* Fe3Ga2Al in P4/mmm: BEEF-vdW (remark: another spin order may be lower) total magnetic moment 2.20 μB per formula unit
* CuLi2SiP in Pmm2: DFT-r2SCAN total spin moment per formula unit 0.00 μB
* TlBa4S5 in I4/m: DFT-r2SCAN magnetic moment 0.00 μB per formula unit
* CdLi2SiTe4 in I-4: r2SCAN+rVV10 net magnetic moment 0.00 μB per formula unit